We ran DFT-r2SCAN on sodium triniobate (Pccm) and found that its magnetic moment is 0.00 μB/formula unit. We ran r2SCAN+rVV10 on SrLuMgInSe5 (Cmc21) and found that its magnetic moment is 0.00 μB/formula unit. When NaPbSbS3 (Cm) is calculated with r2SCAN+rVV10, the magnetic moment is 0.00 μB/formula unit. When half-Heusler YNiBi (F-43m) is calculated with DFT-r2SCAN, the magnetic moment is 0.00 μB/formula unit. When Ba2PdTe (R-3m) is calculated with r2SCAN+rVV10, the magnetic moment is 0.00 μB/formula unit. When CdHSI (Pmn21) is calculated with optB86b-vdW, the magnetic moment is 0.00 μB/formula unit. We ran DFT-r2SCAN on Pa3Pt2Si4 (P-62m) and found that its magnetic moment is 0.00 μB/formula unit. When Li5Cu14Au4As2Cl3 (P4/mmm) is calculated with DFT-r2SCAN, the magnetic moment is 0.00 μB/formula unit. When AgCuO4 (Imma) is calculated with DFT (LDA), the magnetic moment is 0.03 μB/formula unit. When Fe3PtNi12 (P4/mmm) is calculated with vdW-DF-cx, the magnetic moment is 16.28 μB/formula unit. When PuGa (I4/mmm) is calculated with DFT-r2SCAN (remark: another spin order may be lower), the magnetic moment is 5.52 μB/formula unit. When Ba2CoPtN (P4/mmm) is calculated with DFT (LDA), the magnetic moment is 0.00 μB/formula unit.